| Compound | Space group | Functional | Result |
|---|---|---|---|
| orthorhombic C7H10S2 | Fdd2 | r²SCAN+rVV10 | volume of the conventional unit cell 2867 Å³; number of formula units Z 16 |
| I-copper(I) tetrathiomolybdate | - | r²SCAN+rVV10 | conventional cell volume (Z = 2) 290.5 Å³ |
| monoclinic NiPd4Au6 | C2/m | OFR2 | cell volume 344.1 Å³; number of atoms in the cell 22; volume per atom 15.64 Å³ |
| tetragonal Ba2CuO2F2 | I4/mmm | r²SCAN+rVV10 | volume of the conventional unit cell (Z = 2) 220.3 Å³ |
| cubic Zr4Co7Ge6 | Im-3m | DFT-PBEsol | unit cell volume 470.1 Å³; number of atoms in the cell 34; volume per atom 13.83 Å³ |
| orthorhombic K2ZnO2 | Ibam | DFT (r2SCAN) | unit cell volume (Z = 4) 333.8 Å³; volume per atom 16.69 Å³ |
| cubic Mg3CdTe4 | P-43m | DFT-PBE | cell volume V 279.1 Å³; number of formula units Z 1 |
| rhombohedral InGa2AlO6 | R3 | DFT-PBEsol | conventional cell volume (hexagonal axes, 30 atoms) 304.6 Å³ |
| CeTbSe3 | Pnma | DFT (r2SCAN) | unit-cell volume 520.6 Å³; number of formula units Z 4 |
| FeSi-type PtAl | - | MEAM (force field) | volume of the conventional unit cell (8 atoms) 116.0 Å³ |
| cubic ZnPt | P213 | PET-OMat-S (machine-learned potential) | volume of the unit cell 120.1 Å³; number of formula units Z 4 |
| monoclinic MoReS4 | Pm | r²SCAN+D3(BJ) | unit cell volume (6 atoms) 106.3 Å³ |
| tetragonal SCBO | I-42m | DFT (r2SCAN) | cell volume V 541.2 Å³; number of formula units Z 4 |
| monoclinic NH4PCl4 | P21 | r²SCAN+D4 | cell volume V 361.8 Å³; number of atoms in the cell 20 |
| orthorhombic Ca2PF | Pmmn | PET-MAD-S 1.6 (machine-learned potential) | conventional cell volume 171.0 Å³; number of atoms in the cell 8; volume per atom 21.37 Å³ |
| tetragonal Cu2BiMnSe4 | I-42m | MACE-MPA-0 (machine-learned potential) | conventional cell volume 407.6 Å³; number of formula units Z 2 |
| trigonal Pb2Zn2Se2TeS | P3m1 | PET-MAD-S 1.6 (machine-learned potential) | volume of the unit cell (8 atoms) 243.6 Å³ |
| monoclinic TaMoSe4 | Pm | r²SCAN+rVV10 | unit cell volume 256.0 Å³; number of atoms in the cell 12 |
| orthorhombic WNb3O8 | Pmmm | PW91 | cell volume (Z = 1) 141.8 Å³ |
| monoclinic K2NaSbSeS3 | P21 | r²SCAN+rVV10 | unit cell volume (Z = 2) 431.4 Å³ |
| Zr6Pd6NiSi16 | Fm-3m | DFT-PBE | unit-cell volume 1821 Å³; number of atoms in the cell 116; volume per atom 15.70 Å³ |
| triclinic Ba2IrBiO6 | P-1 | DFT-PBEsol | volume of the unit cell 150.3 Å³; number of formula units Z 1 |
| V2H | P42/nnm | DFT (r2SCAN) | volume of the conventional unit cell (6 atoms) 58.32 Å³ |
| tetragonal RbKH2 | P4/mmm | DFT-PBEsol | volume of the unit cell 96.57 Å³; number of atoms in the cell 4; volume per atom 24.14 Å³ |